{"formula": "DyMn12", "sg": "I-4m2, no. 119", "xc": "DFT (r2SCAN)", "bulk modulus B0 [GPa]": 67}
{"formula": "BaMg2Si2O7", "sg": "C2/c", "case": "+4.5% biaxial strain in the (001) plane, other dimensions held", "xc": "rigid-ion Morse (force field)", "lowest zone-center optical phonon frequency (negative if imaginary) [1/cm]": 18.17}